Calculated properties

formula; space group; case; theory; result
film of CuAu(101) on corundum-type Al2O3(01−12); -; -; r²SCAN+rVV10 with HSE06 band edges; electron injection barrier 4.27 eV
Y0.875La0.125VO3; #62; random alloy; r²SCAN+U; average volume per atom 11.4 Å^3/atom